DFT results

At the DFT-PBEsol level, HfN₂Ti (space group P-6m2) shows a volume of the unit cell of 41.57 Å³, a number of atoms in the cell of 4 and a volume per atom of 10.39 Å³.
At the DFT-PBEsol level, TiMoNi4 (space group F-43m) shows a volume of the unit cell of 287.2 Å³ and a number of formula units Z of 4.
At the PBE0+SOC level, ZnSiO3 (space group Amm2) shows a volume of the unit cell (10 atoms) of 130.6 Å³.
At the rVV10 level, GeSeSnTe (space group Pm) shows a volume of the unit cell of 237.6 Å³ and a number of formula units Z of 2.
At the DFT-PBE level, NiS (space group Fm-3m) shows a volume of the unit cell of 106.5 Å³, a number of atoms in the cell of 8 and a volume per atom of 13.31 Å³.
At the DFT-r2SCAN level, La12Co6Ni (space group Im-3) shows a volume of the unit cell of 1015 Å³ and a number of atoms in the cell of 38.
At the DFT-r2SCAN level, Al₃InN₄ (space group Amm2) shows a volume of the unit cell of 186.0 Å³, a number of atoms in the cell of 16 and a volume per atom of 11.63 Å³.
According to LAK, AuBi₂CuO₂Se₂ (space group P-4m2) has a volume of the unit cell (Z = 1) of 155.4 Å³.
According to r²SCAN+rVV10, AsIn₄Se₃ (space group I4/mmm) has a volume of the unit cell (16 atoms) of 384.3 Å³.
According to DFT-PBEsol, Al (space group P-62m) has a volume of the unit cell (9 atoms) of 149.1 Å³.
According to DFT-r2SCAN, C₅HfMo₂Si₂ (space group P3m1) has a volume of the unit cell (Z = 1) of 123.4 Å³.
At the r²SCAN+rVV10 level, S₂Sb₂Te (space group R3m) shows a volume of the unit cell (hexagonal axes, 15 atoms) of 404.2 Å³.
At the PET-MAD-S 1.6 (machine-learned potential) level, cubic CMo shows a volume of the unit cell (Z = 4) of 83.40 Å³.
According to DFT-PBE, ZnSe (space group P63mc) has a volume of the unit cell (16 atoms) of 378.3 Å³ and a volume per atom of 23.64 Å³.
According to DFT-r2SCAN, Co₄HfSi₄Zr (space group C2/m) has a volume of the unit cell of 263.4 Å³ and a number of atoms in the cell of 20.
At the DFT-r2SCAN level, Al₂Au₆Hf₇N₅ (space group Cm) shows a volume of the unit cell of 604.4 Å³ and a number of atoms in the cell of 40.
According to DFT-r2SCAN, Al₈BaCa₃ (space group P3m1) has a volume of the unit cell of 268.9 Å³, a number of atoms in the cell of 12 and a volume per atom of 22.41 Å³.
At the DFT-HSE06 level, AlBa₂BiO₆ (space group Fm-3m) shows a volume of the unit cell of 531.3 Å³ and a number of formula units Z of 4.
According to DFT-PBEsol, ZrHfSe4 (space group P-4m2) has a volume of the unit cell of 138.4 Å³ and a number of formula units Z of 1.
According to DFT-r2SCAN, NbO₄P (space group C2/c) has a volume of the unit cell (24 atoms) of 346.3 Å³ and a volume per atom of 14.43 Å³.
At the DFT-r2SCAN level, Pd₂Ti₃Zn₃ (space group Immm) shows a volume of the unit cell (Z = 2) of 239.7 Å³.
According to PET-OMAD-S (machine-learned potential), CNb (space group P6₃/mmc) has a volume of the unit cell of 51.75 Å³ and a number of formula units Z of 2.
According to DFT-r2SCAN, Nb4MoGa (space group P4/mcc) has a volume of the unit cell of 213.2 Å³ and a number of atoms in the cell of 12.
At the DFT-r2SCAN level, N₂TiVW₂ (space group Imm2) shows a volume of the unit cell of 137.6 Å³ and a number of formula units Z of 2.
According to DFT-PBEsol, CaGa₄O₇ (space group C2/c) has a volume of the unit cell of 649.3 Å³ and a number of formula units Z of 4.
According to r²SCAN+rVV10, Sr3O(OH)4 (space group P-3m1) has a volume of the unit cell of 162.0 Å³ and a number of formula units Z of 1.
According to PET-MAD-S 1.6 (machine-learned potential), AgHg2InS4 (space group I-42m) has a volume of the unit cell (Z = 2) of 405.6 Å³ and a volume per atom of 25.35 Å³.
According to DFT-r2SCAN, GaZr₃ (space group Pmmn) has a volume of the unit cell (Z = 2) of 167.1 Å³.
At the DFT-r2SCAN level, Bi₂Pd₇Y (space group I4/mmm) shows a volume of the unit cell (Z = 2) of 387.2 Å³ and a volume per atom of 19.36 Å³.
According to r²SCAN+rVV10, Cl₃CsPd (space group Ibam) has a volume of the unit cell of 1191 Å³, a number of formula units Z of 8 and a volume per atom of 29.77 Å³.
According to DFT-HSE06, AlNi₂Pt (space group I-4m2) has a volume of the unit cell of 101.5 Å³ and a number of formula units Z of 2.
At the DFT-r2SCAN level, LuAgSn (space group P-62m) shows a volume of the unit cell of 202.6 Å³ and a number of atoms in the cell of 9.